First-principles data

MS2 predicts that orthorhombic BaSrRhH5 [Imm2, no. 44] (+2.4% strain along [100], no Poisson relaxation) has a direction-averaged hole mass m_h (harmonic mean) of 1.822 m0, an elastic strain energy of 1.163 meV per atom and a uniaxial stress (tension positive) of 1.499 GPa. r2SCAN+U+rVV10 predicts that triclinic CuAsBrCl6 [P1, no. 1] has a number of 3d electrons per copper atom in filled states of 9.4, a barycentre of the filled part of the Cu 3d band referenced to the valence band edge E_v of -3.51 eV, a number of 4s electrons per arsenic atom in filled states of 1.9, a barycentre of the filled part of the As 4s band referenced to the valence band edge E_v of -9.36 eV, a number of 4p electrons per arsenic atom in filled states of 2.3 and a number of 4p electrons per bromine atom in filled states of 4.9. DFT-r2SCAN gives orthorhombic ScSb2 [Pnma, no. 62] (remark: metallic, and in good metals electrons carry most of the heat) a B/G of 1.88, a longitudinal elastic wave velocity (v_l) of 4.27 km s⁻¹, a speed of sound (transverse waves) of 2.38 km s⁻¹, an average sound speed v_avg of 2.65 km s⁻¹, a T_Debye of 271 K and a lower limit of lattice thermal conductivity of 0.59 W/m·K. DFT-PBEsol gives VAsSiO [Pmma] a DOS near E_F (about ±0.2 eV) of 0.501 states/eV per atom, a spin polarization near the Fermi level of 25.11 % and a maximum local spin moment of 1.276 μB. DFT-r2SCAN predicts that hexagonal Zr5CuSn3 (0001) [P6_3/mcm, no. 193] (a half-occupied layer of Zr2Cu termination above Zr3Sn3) has a surface energy per unit area of 1.59 J/m2. r2SCAN with HSE06 band edges predicts that Al_Hf in triclinic HfTi3O8 [P-1, no. 2] has an emission linewidth at 300 K for electron capture by the 0 charge state of 0.59 eV. r2SCAN+rVV10 gives La2MgRu [Cmcm] an interband contribution to ε_2 at 0.5 eV of 76, an interband contribution to ε_2 at 0.75 eV of 34, an interband contribution to ε_2 at 1 eV of 29, an interband contribution to ε_2 at 1.25 eV of 25, an interband contribution to ε_2 at 1.5 eV of 20 and an interband contribution to ε_2 at 2 eV of 21. In the lab, Ta2O5 (phase not stated) shows a cohesive energy of 7.16 eV per atom (atomization enthalpy at 298 K, from measured heats, thermochemical cycle), a density of 8.2 g/cm³ (printed as specific gravity) and a formation enthalpy of -2090 kJ/mol (298 K). DFT-r2SCAN gives monoclinic Ta2O5 [P2/m, no. 10] a distance to the convex hull of 26 meV per atom, a cohesive energy E_c of 7.37 eV atom⁻¹, a density ρ of 8.34 g cm⁻³ and a DFT+SOC formation energy of -3.060 eV atom⁻¹. r2SCAN with HSE06 band edges gives Ru_i in monoclinic WO3 [P2_1/c, no. 14] (remark: further charges may be stable) a (1+/0) thermodynamic transition level below the conduction band edge of 0.02 eV. DFT-r2SCAN predicts that triclinic Ba9Ta2(N3)N9 [P-1, no. 2] has a ΔE(VB1–VB2) of 0.00 eV. DFT-r2SCAN gives Pd5Au5Zn2 [C2/m] a V/N of 15.7 Å3/atom. r2SCAN+U gives triclinic BiMnO(AsO4) [P-1, no. 2] a V/N of 13.9 Å3/atom. DFT-r2SCAN gives orthorhombic Ag4Cu [Immm, no. 71] (remark: without LO-TO splitting) a highest optical phonon frequency at Γ of 166 cm-1. r2SCAN shifted to the HSE06 gap gives BaV12S16 [Cm] a calculated absorption edge offset above E_g of 0.03 eV, a direct absorption edge (α = 10 μm⁻¹) of 1.59 eV, an absorption coefficient at 589 nm from direct transitions of 24 per μm and a limiting efficiency of a 0.5-micrometre-thick solar cell based on the direct absorption spectrum of 32.6 %. rev-vdW-DF2 predicts that spinel MgIn2Se4 has a V/N of 26.3 Å3/atom. r2SCAN+rVV10 shifted to the HSE06 gap predicts that Rb3Pb2USe6 [C2/m] has a long-wavelength limit of the optical refractive index n_∞ of 2.54, an ε_∞ of 6.43, a n at 589 nm of 2.92, a static electronic birefringence of 0.274, a birefringence Δn at 589 nm of 0.548 and a direct absorption edge (α = 1 μm⁻¹) of 2.12 eV. DFT-r2SCAN predicts that hexagonal Ca10V3O12(PO4)3F2 (10-11) [P-6, no. 174] (O termination above a half-occupied layer of Ca, O, O and CaVO, from the bulk band edges) has a surface ionization energy of 6.70 eV. DFT-r2SCAN predicts that orthorhombic CaY4S6 [Cmcm, no. 63] has a reflectivity (450 nm) of 13 %, a reflectivity (550 nm) of 12 %, a reflectivity (633 nm) of 20 % and a reflectivity (650 nm) of 21 %. DFT-r2SCAN gives orthorhombic MgZr5Co6 [Immm, no. 71] a shear modulus G of 73.3 GPa, an elastic modulus (E) of 185 GPa, a Poisson's ratio ν of 0.26, a density ρ of 7.19 g cm⁻³, a bulk modulus −V(∂P/∂V) of 129 GPa and a universal elastic anisotropy (A_U) of 0.01. DFT-r2SCAN predicts that orthorhombic BaCu3Al2 [Cmcm, no. 63] has a bulk modulus B of 69 GPa. DFT-r2SCAN gives YbGa2 [P6/mmm] a wavelength of the dip in reflectivity of 710 nm and a R at the reflectance dip of 45 %. SevenNet-0 (machine-learned potential) predicts that rhombohedral Sc2SnP [R-3m, no. 166] has a wavenumber of the lowest-lying optical phonon at the Brillouin zone centre (negative if imaginary) of 96.35 cm-1. DFT-r2SCAN gives orthorhombic Hf4Ni3Pt [Pmm2, no. 25] an average Bader charge of Hf of 1.58 e, an average Bader charge of Ni of -1.43 e and an average Bader charge of Pt of -2.02 e. DFT-r2SCAN predicts that triclinic BaZn2(BO3)2 [P-1, no. 2] has a number of 5p electrons per barium atom in filled states of 5.9, a barycentre of the filled part of the Ba 5p band referenced to the valence band edge E_v of -10.61 eV, a number of 3d electrons per zinc atom in filled states of 9.9, a barycentre of the filled part of the Zn 3d band referenced to the valence band edge E_v of -4.37 eV, a number of 2p electrons per boron atom in filled states of 1.1 and a barycentre of the filled part of the B 2p band referenced to the valence band edge E_v of -4.43 eV.